Simulation summary

## CaInAlS4 in Cmcm, at 600 K
DFT (r2SCAN) results
frequency below which heat is carried (50%): 46 cm-1
frequency below which heat is carried (90%): 147 cm-1

## stannite Cu2HgGeS4 in I-42m, at 300 K
DFT (r2SCAN) results
frequency below which heat is carried (50%): 26 cm-1
frequency below which heat is carried (90%): 88 cm-1

## SrCdOS in P63mc, at 300 K
DFT (r2SCAN) results
frequency below which heat is carried (50%): 51 cm-1
frequency below which heat is carried (90%): 144 cm-1

## ZnMnGa4Se8 in #5, 600 K
r2SCAN+rVV10 results
frequency below which heat is carried (50%): 36 cm-1
frequency below which heat is carried (90%): 71 cm-1